With r²SCAN+rVV10 with HSE06 band edges, we obtain for a tetragonal InGaSb2 (100) [zincblende (110)]/cubic ZnTe (110) junction (remark: not checked against measurements) a valence band offset ΔEv (positive if lower in ZnTe) of 0.94 eV and a conduction band offset ΔEc (positive if lower in ZnTe) of -0.98 eV. Calculations on a tetragonal MgF2 (110)/tetragonal AgYTe2 (100) junction, lattice match 2 with r²SCAN+rVV10 with HSE06 band edges yield a valence band offset ΔEv (positive if lower in AgYTe2) of -6.09 eV and a conduction band offset ΔEc (positive if lower in AgYTe2) of 2.11 eV. With r²SCAN+rVV10 with HSE06 band edges, we obtain for a cubic BaZrO3 (100)/TiO2 (100) [P4_2/mnm] junction a valence band offset ΔEv (positive if lower in TiO2) of 0.288 eV and a conduction band offset ΔEc (positive if lower in TiO2) of 1.59 eV. With r²SCAN+rVV10 with HSE06 band edges, we obtain for a h-YInO3 (10-10)/kesterite-type Cu2ZnGeTe4 (100) junction a valence band offset ΔEv (positive if lower in Cu2ZnGeTe4) of -2.57 eV and a conduction band offset ΔEc (positive if lower in Cu2ZnGeTe4) of 0.611 eV. Calculations on a tetragonal MgF2 (110)/orthorhombic Ag2O3 (110) junction with r²SCAN+rVV10 with HSE06 band edges yield a valence band offset ΔEv (positive if lower in Ag2O3) of -2.89 eV and a conduction band offset ΔEc (positive if lower in Ag2O3) of 5.04 eV. Calculations on Ibam Ba2ZnSb2(110) on R3m InSe(0001) with r²SCAN+rVV10 with HSE06 band edges yield a valence band offset ΔEv (positive if lower in InSe) of 1.51 eV and a conduction band offset ΔEc (positive if lower in InSe) of 1.00 eV. With r²SCAN+rVV10 with HSE06 band edges, we obtain for Fm-3m Xe(111) on R-3m Sb2Te2Se(0001) a valence band offset ΔEv (positive if lower in Sb2Te2Se) of -3.34 eV and a conduction band offset ΔEc (positive if lower in Sb2Te2Se) of 3.43 eV. With r²SCAN+rVV10 with HSE06 band edges, we obtain for a trigonal CaSb2O6 (10-12)/orthorhombic GeAsSe (001) junction a valence band offset ΔEv (positive if lower in GeAsSe) of -1.79 eV and a conduction band offset ΔEc (positive if lower in GeAsSe) of 0.741 eV.